r²SCAN run on tetragonal GaP [I4mm] finished: electronic DOS in a window of about ±0.2 eV centered on the Fermi energy = 0.343 states/eV per atom, average v_F = 8.467 10⁵ m/s, direction-averaged Drude plasma frequency = 6.512 eV, unscreened plasma energy in the basal plane = 7.614 eV, Drude plasma energy ħω_p along the c axis = 3.357 eV, direction-averaged ρλ = 11.39 10⁻¹⁶ Ω m²
r2SCAN+U run on trigonal Cr₃O₈Tl [P3̄] finished: calculated band-gap energy = 1.85 eV
r2SCAN+SOC run on rhombohedral C₇Hf₃Ta₄ [R3̄m], boron atom occupying a carbon lattice site (B_C) (site 4 of 4), dopant: B, 14.3% finished: electronic DOS in a window of about ±0.4 eV centered on the Fermi energy = 0.243 states/eV per atom
r2SCAN+rVV10 run on Cs2Li2GeCl6 [C2/m] finished: volume = 28.6 Å³/atom